* BaPt₂Al₅ (Immm): r²SCAN plasma energy 4.7 eV, root mean square Fermi speed 0.78 ×10⁶ m/s, states of both spins at Fermi level 0.28 per eV per atom, electron phonon coupling lambda 0.63, transport electron phonon coupling 0.59, phonon energy below which half of the transport coupling lies 9.1 meV
* K₂Ca₄USi₄O₁₆ (P-1): r²SCAN electron Frohlich coupling 59.5, hole Frohlich coupling 6.66, mean longitudinal polar phonon 54 meV